We ran r²SCAN+DMFT at 600 K with a fixed double counting on CoNi3 [Pmma] (double counting: fixed, kelvin: 600) and found that its magnetic-ion contribution to the states at the poorer edge of the DMFT gap (0 if there is no gap or a wide band sets it) is 0.00 %.

We ran PBEsol+DMFT at 600 K with a fixed double counting on Sc2Fe [P-1] (double counting: fixed, bands: pbesol, kelvin: 600) and found that its magnetic-ion contribution to the states at the poorer edge of the DMFT gap (0 if there is no gap or a wide band sets it) is 0.00 %.

We ran PBEsol+DMFT at 600 K with a fixed double counting on Nb2Mn2Si [C2/m] (double counting: fixed, bands: pbesol, kelvin: 600) and found that its magnetic-ion contribution to the states at the poorer edge of the DMFT gap (0 if there is no gap or a wide band sets it) is 0.00 %.

When Th5FePd14 [C2/m] (double counting: fixed, bands: pbesol, kelvin: 600) is calculated with PBEsol+DMFT at 600 K with a fixed double counting, the magnetic-ion contribution to the states at the poorer edge of the DMFT gap (0 if there is no gap or a wide band sets it) is 0.00 %.